In6AlP3As4 (Cm), Sn substituting for As (Sn(As)) (site 4 of 4), site fraction 1/12 | MS1 | density of states N(E) averaged over approximately E_F ± 0.4 eV: 0.400 states/eV per atom
melt-quenched amorphous antimony-selenium (31 at.% Sb and 69 at.% Se) | r2SCAN+rVV10 (remark: a learned potential made the glass) | formation energy per atom (E_form): -0.116 eV per atom
NiCr2PaO8 (I-4m2) | r2SCAN+U | electron band mass: 4.90 m0
RbAlAsH (P63mc) | GGA-PBEsol | enthalpy of formation: -0.44 eV per atom